Within r2SCAN+rVV10, HfPr$_{3}$Tl$_{3}$S$_{8}$ (space group R$\bar{3}$m, #166) (remark: 4f levels left out) is found to have an energy above the hull (EAH) of 54 meV/atom, a mass per unit volume of 5.69 g/cm^3 and a ΔE$_{f}$ with SOC of -1.640 eV atom⁻¹.
Within r2SCAN+rVV10, MgSb$_{2}$H$_{4}$F$_{16}$ (space group P$\bar{1}$, #2) is found to have an effective electron mass at 14° to the [011] direction of 0.86 m_0, a m$_{e}$* at 23° from the (010) plane normal of 0.96 m_0 and an electron effective mass m$_{e}$* at 8° from a of 0.97 m_0.
Within r2SCAN+U, Fe$_{3}$Si$_{2}$O$_{8}$ (space group P2$_{1}$/c, #14) (evaluated at temperature T = 600 K) is found to have a median free path of the heat carriers of 18 nm, a median velocity of the phonons responsible for heat conduction of 3.7 km/s and a κ-weighted median phonon relaxation time of 4.4 ps.
AlCaBaF$_{7}$ (space group P2/c, #13) was studied in r2SCAN, where its ε$_{inf}$ equals 2.20, its ionic contribution to the dielectric constant equals 6.22, its index of refraction equals 1.48, its birefringence equals 0.015, its normal-incidence reflectance below the band gap equals 0.038 and its α$_{e}$ equals 9.19 Å³ per formula unit.
LuCrO2 (space group P2/c) was studied in r2SCAN+U, where its energy above the hull (EAH) equals 236 meV/atom and its mass per unit volume equals 7.14 g/cm^3.
ZnCo$_{2}$V$_{2}$ (space group P4/mbm, #127) was studied in r2SCAN + SOC, where its MAE density equals 0.35 MJ/m³.
Within r2SCAN, Co4SnSe8 (space group F-43m) is found to have a valence-band Fröhlich constant of 0.105, a hole polaron binding energy of 2.9 meV and an average ħω_LO of 27 meV.
a CrScN$_{2}$(10$\bar{1}$1) slab (space group R$\bar{3}$m, #166) (terminated by half a plane of Sc, with N beneath, from the bulk band edges) was studied in r2SCAN, where its surface EA equals 0.8 eV.